Calculated properties

Crystal & Symmetry & experiment & Method & Remark & Maximum polar LO phonon wavenumber [cm⁻¹] \\
\hline
Ga2SeS2 & I41md & - & r2SCAN and r2SCAN+rVV10 & - & 386 \\
Rb2Sn2O3 & R-3m & - & r2SCAN & - & 730 \\
Sr2Cu2ZnO2Se2 & I4/mmm & - & r2SCAN & - & 517 \\
SrAl2(P2O7)2 & P-1 & - & r2SCAN & - & 1308 \\
Ag2ZnSiS4 & Pc & - & r2SCAN & - & 534 \\
LiMgAlH6 & P321 & - & r2SCAN & - & 1708 \\
chalcopyrite BeSiAs2 & I-42d & - & r2SCAN & - & 543 \\
CsFe2S3 & Cmcm & - & r2SCAN+rVV10 and HSE06 & - & 415 \\
Ba2YInSe5 & Cmc21 & - & r2SCAN and r2SCAN+rVV10 & - & 250 \\
Ag3PSe4 & P-43n & - & r2SCAN & has imaginary modes & 397 \\
C12H6KN4O2S & P21/m & - & r2SCAN+rVV10 and HSE06 & has imaginary modes & 3204 \\
Sr3In(BO3)3 & R-3 & - & r2SCAN & - & 1356 \\
ScAlTeO6 & P-31c & - & r2SCAN & - & 799 \\
MnRh2S4 & Fd-3m & - & r2SCAN and HSE06 & - & 346 \\
Li8NbO6 & P-1 & - & r2SCAN and HSE06 & - & 801 \\
CuCo4GaS8 & F-43m & - & r2SCAN & - & 400 \\
SbAsTe3 & C2/m & - & r2SCAN and r2SCAN+rVV10 & - & 191 \\
Ba3Rh(CN)3 & P63/m & - & r2SCAN & - & 1768 \\
Na2Te & Fm-3m & - & r2SCAN and r2SCAN+rVV10 & - & 190 \\
MgSnO3 & R3c & - & r2SCAN & - & 728 \\
InTiF6 & P-1 & - & r2SCAN+U and HSE06 & - & 664 \\
Lu2WO6 & P2/c & - & r2SCAN & - & 862 \\
ZnTe & P63mc & ZnTe (zincblende, F-43m): zone-centre LO phonon = 210 cm⁻¹ (298 K) & r2SCAN and r2SCAN+rVV10 & - & 208 \\
Gd4Hf3O12 & P-1 & - & r2SCAN and HSE06 & - & 729 \\
C6H3Li2N3O7 & P21 & - & r2SCAN and r2SCAN+rVV10 & - & 3196 \\